First-principles data

Within DFT-r2SCAN, ZrCu9In2 (R-3m) is found to have a ΔHf of -0.08 eV per atom.

Ga₈Te₅Se₃ (No. 6) (Pm site ordering, fraction of unlike pairs = 36%) was studied in AK13 (remark: doubtful), where its me* equals 0.34 mₑ.